- YPdAu (space group I4mm), (110) surface, sites: 2: RPA, on RPBE's structures ΔE_H* (RPA) -0.24 eV, adsorption energy of CO in the random phase approximation -0.65 eV, E_ads(H) − E_ads(CO) (RPA) 0.41 eV